GGA-PBEsol run on Mg4IrAuIn2 (P-6m2) finished: density of states within about 0.2 eV of the Fermi level = 0.362 states/eV per atom
GGA-PBEsol run on tetragonal BaLaTi2O6 (P4/mmm, no. 123) finished: formation energy = -3.3 eV per atom
r²SCAN+rVV10 run on monoclinic BaAu2BiSb (P2_1/m, no. 11) finished: colour CIELAB (L*) = 75, colour CIELAB (a*) = 3, colour CIELAB (b*) = -2, colour CIELAB (C*) = 4
HSE run on trigonal Pb5SnS3Te3 (P3m1, no. 156), uniaxial [0001] strain of -2.4% finished: volume = 30 Å³ per atom
r²SCAN+rVV10, from the optical spectrum run on tetragonal Sr2NbO4 (I4/mmm, no. 139) finished: plasma energy of the free electrons = 3.00 eV
r²SCAN+U run on monoclinic Ca2CoTaO6 (P2_1/c, no. 14) finished: volume = 11 Å³ per atom
r²SCAN run on tetragonal ErB2C2 (P4/mbm, no. 127) finished: density = 7.13 g/cm³, energy above competing phases = -20 meV/atom, states at Fermi level = 0.17 per eV per atom
r²SCAN+rVV10 run on rhombohedral CaZrBi2 (R-3m, no. 166) (remark: metallic, and in good metals electrons carry most of the heat) finished: bulk over shear modulus = 1.81, longitudinal sound speed = 3.53 km/s, transverse sound speed = 1.99 km/s, mean sound speed = 2.21 km/s, Debye temperature = 213 K, minimum lattice thermal conductivity = 0.44 W/(m K)